crystal	symmetry	system	theory	remark	result	measured
Ni2Ge	P63/mmc, hexagonal	-0.5% biaxial strain parallel to (11-20)	r2SCAN+rVV10	-	V/N 11 Å³/atom	-
CuIn2AsSe2	I-4m2, tetragonal	+3% biaxial strain parallel to (001)	HSE06	-	V/N 27 Å³/atom	-
Ca2Ni2Au	Immm	-	r2SCAN	-	stiffness coefficient c44 26.5 GPa; stiffness coefficient c55 23.1 GPa; stiffness coefficient c66 51.2 GPa	-
Ca5PoSe4	I4/m, tetragonal	-	r2SCAN+rVV10	-	electron effective mass mn* (density of states) 0.90 m0; electron effective density of states (Nc) at 300 K 2.2e+19 cm⁻³; energy separation between the two lowest conduction bands 0.52 eV; mh* 0.73 m0; mh* (DOS) 1.2 m0; valence-band effective DOS at 300 K 3.2e+19 cm⁻³	-
Sc4SnBiTe2	P2/m, monoclinic	-	r2SCAN+rVV10	-	minimum scandium–tin bond distance d_min 2.88 angstrom; minimum scandium–bismuth bond distance d_min 2.94 angstrom; minimum scandium–tellurium bond distance d_min 2.96 angstrom	-
Sc2Se3	Fddd	-	r2SCAN with spin–orbit coupling	The undoped crystal's own electrons and holes change the coefficient by 10 μV/K or more up to 10¹⁸ per cm³ at 900 K, and the second set's often at heavier doping and lower temperature too. Those values hang on the gap, and on giving electrons and holes the same relaxation time. r2SCAN usually makes a gap too narrow. HSE06 gives these bands a gap of 1.30 eV	undoped Seebeck coefficient at 600 K -49 uV/K; undoped Seebeck coefficient at 900 K -50 uV/K	-
YAl2Ga2N5	R3m, rhombohedral	lattice fixed to that of ScAl2Ga2N5	HSE06	-	calculated energy gap 3.4 eV	-
Na3SbO3	I-43m, cubic	(110) slab, 2 Na termination above 2 O, from the bulk band edges	r2SCAN	-	surface electron affinity (EA) 0.6 eV	-
Pt2PdAl	P4/mbm, tetragonal	-	r2SCAN	-	orbital-resolved DOS at EF for Pt 5d (eV⁻¹ per Pt atom) 1.09; orbital-resolved DOS at EF for Pd 4d (eV⁻¹ per Pd atom) 0.26; orbital-resolved DOS at EF for Al 3p (eV⁻¹ per Al atom) 0.11	-
Er3Si5 on top of Si(001), with H segregated at the interface	-	-	r2SCAN with HSE06 band edges	this method failed its lab check; 4f levels left out	barrier height ΦBn 0.19 eV; barrier height ΦBp 0.93 eV	-
NpBe13	Fm-3c, cubic	-	r2SCAN	-	orbital-resolved DOS at EF for Np 6d (eV⁻¹ per Np atom) 0.46; orbital-resolved DOS at EF for Np 5f (eV⁻¹ per Np atom) 0.37	-
La2MgNi2	P4/mbm, tetragonal	-	r2SCAN	-	minimum Ni–Ni interatomic distance 2.58 angstrom; minimum lanthanum–nickel bond distance d_min 2.97 angstrom; minimum magnesium–nickel bond distance d_min 3.04 angstrom	-
Tl5Ce2F12	C2/m	-	r2SCAN+U	-	calculated energy gap 0.0 eV	-
Pb2CdI6	P-31m	-	PET-OMAD-S+D3(BJ) (machine-learned potential)	without LO-TO splitting	highest phonon wavenumber at q = 0 (without LO–TO splitting) 123 1/cm	-
La2Ag3Al5	Ibam, orthorhombic	-	r2SCAN	-	density of states at the Fermi level 0.46 per eV per atom	-
CaBi2ZrO6	R3, rhombohedral	n-type carriers	r2SCAN with spin–orbit coupling	-	Seebeck coefficient at 300 K and a carrier concentration of 1e+18 cm⁻³ -583 uV/K; Seebeck coefficient at 300 K and a carrier concentration of 1e+19 cm⁻³ -385 uV/K; Seebeck coefficient at 300 K and a carrier concentration of 1e+20 cm⁻³ -194 uV/K; Seebeck coefficient at 300 K and a carrier concentration of 1e+21 cm⁻³ -53 uV/K	-
Ta5Mo	C2/m	(100) surface, 4.9 Å film	HSE12	doubtful: it includes the strain energy of another functional's geometry	surface formation energy 2.8 J/m^2	-
SnF3	Fm-3m, cubic	free holes	HSE06 with spin–orbit coupling	-	Seebeck coefficient at 300 K and a carrier concentration of 1e+18 cm⁻³ 700 uV/K; Seebeck coefficient at 300 K and a carrier concentration of 1e+19 cm⁻³ 502 uV/K; Seebeck coefficient at 300 K and a carrier concentration of 1e+20 cm⁻³ 303 uV/K; Seebeck coefficient at 300 K and a carrier concentration of 1e+21 cm⁻³ 104 uV/K	-
a-W78Al22	-	-	r2SCAN	a learned potential made the glass; some cells are partly ordered	density ρ 15.5 g/cm^3	-
YScTa2O8	C2, monoclinic	S substitutional on O (SO) (site 4 of 4), on 1 of 16 sublattice sites	HSE06	doubtful: it includes the strain energy of another functional's geometry	ΔE_sub 4.4 eV	-
Ca2Sn3O8	R-3m	-	r2SCAN	-	E_form -2.3 eV per atom	-
RbCoCl3	P63/mmc, hexagonal	temperature: 300 K	r2SCAN+U+rVV10	-	50% thermal conductivity accumulation frequency 57 1/cm; 90% thermal conductivity accumulation frequency 194 1/cm	-
HfZrAl	C2/m	2 + 2 superlattice	PBEsol	-	V/N 20 Å³/atom	-
BiAs	Pnma, orthorhombic	-	r2SCAN	-	elastic shear modulus 14 GPa; modulus of elasticity 36 GPa	-
CsCu2VTe4	C2	temperature: 300	r2SCAN+rVV10	-	phonon thermal conductivity κph in the direction where it is highest, from the Boltzmann equation with r2SCAN at 300 K 1.01 W m-1 K-1; isotope-pure κph at T = 300 K, averaged over directions (BTE, r2SCAN) 0.68 W m-1 K-1; proportion of heat-carrying phonon scattering due to four-phonon interactions in an r2SCAN BTE calculation at 300 K 14.7 %; mean free path above which phonons carry half of the heat at 300 K (Boltzmann transport, r²SCAN) 13.4 nm; κ_lat along the a axis at 300 K from the phonon Boltzmann equation in r2SCAN 0.39 W m-1 K-1; component of the lattice thermal conductivity tensor along b at 300 K (DFT-r2SCAN, BTE) 1.01 W m-1 K-1	-
C	Fd-3m, cubic	+1.5% biaxial strain parallel to (110)	r2SCAN	-	softest optical mode frequency at q = 0 (negative if unstable) 1267 1/cm; relative permittivity εr (electronic contribution, averaged over directions) 5.835; direction-averaged n(0) 2.416	unstrained C (diamond, Fd-3m): electronic permittivity 5.66, refractive index 2.38 (293 K, optical)
Mg4P6N12Se	I-43m, cubic	n-type carriers	r2SCAN with spin–orbit coupling	-	(PF/τ)_max (300 K) 2.8 ×10¹⁰ W/(m K² s); (PF/τ)_max (600 K) 7.4 ×10¹⁰ W/(m K² s); (PF/τ)_max (900 K) 17 ×10¹⁰ W/(m K² s)	-
Sr2CrO5	C2/m, monoclinic	-	r2SCAN with spin–orbit coupling	The undoped crystal's own electrons and holes change the coefficient by 10 μV/K or more up to 10¹⁹ per cm³ at 900 K, and the second set's often at heavier doping and lower temperature too. Those values hang on the gap, and on giving electrons and holes the same relaxation time. r2SCAN usually makes a gap too narrow. HSE06 gives these bands a gap of 2.13 eV	intrinsic conductivity normalised by the relaxation time τ at 600 K 0.00047 ×10¹⁸ per Ω m s; intrinsic conductivity normalised by the relaxation time τ at 900 K 0.023 ×10¹⁸ per Ω m s	-
Bi3AlSb2O11	Pc, monoclinic	(010) slab	r2SCAN	-	surface formation energy 0.9 J/m^2	-
Ir0.746Ag0.254	Fm-3m	random alloy	r2SCAN	-	V/N 15 Å³/atom	-
Sr3ZnO4	Cmmm, orthorhombic	free holes	HSE06 with spin–orbit coupling	-	Seebeck coefficient at 900 K and a carrier concentration of 1e+18 cm⁻³ 858 uV/K; Seebeck coefficient at 900 K and a carrier concentration of 1e+19 cm⁻³ 659 uV/K; Seebeck coefficient at 900 K and a carrier concentration of 1e+20 cm⁻³ 462 uV/K; Seebeck coefficient at 900 K and a carrier concentration of 1e+21 cm⁻³ 270 uV/K	-
Mg5NiZn4	P4/mmm, tetragonal	-	r2SCAN	-	ε2 at 3 eV excluding the intraband (Drude) term 8.4; ε2 at 5 eV excluding the intraband (Drude) term 2.1	-